Simulation summary

| Crystal | Symmetry | Method | Result |
|---|---|---|---|
| rhombohedral AsP | R3m, #160 | PBE+D3(BJ) | conventional cell volume (hexagonal axes) 109.6 Å³; number of atoms in the cell 6 |
| Zn3Mn5O12 | P1 | DFT-PBE | cell volume 200.6 Å³; number of formula units Z 1; volume per atom 10.03 Å³ |
| cubic Cd3ZnN | Pm-3m, #221 | DFT-PBE | unit cell volume 99.62 Å³; number of formula units Z 1 |
| TiSnTaS6 | P3m1 | r²SCAN+D3(BJ) | volume of the conventional unit cell (Z = 1) 184.0 Å³ |
| tetragonal LaCuP | I4_1md, #109 | PET-MAD-S 1.6 (machine-learned potential) | cell volume V (Z = 4) 239.5 Å³ |
| trigonal Cd3Mg3S5Se | P3m1, #156 | DFT-PBEsol | unit cell volume 290.9 Å³; number of formula units Z 1 |
| rhombohedral CdMg3Se2Te2 | R3m, #160 | DFT-PBEsol | cell volume V (hexagonal axes) 720.0 Å³; number of formula units Z 3 |
| Y3RhAl3Ge2 | P-62m | PET-OMAD-S (machine-learned potential) | cell volume V 172.9 Å³; number of formula units Z 1; volume per atom 19.21 Å³ |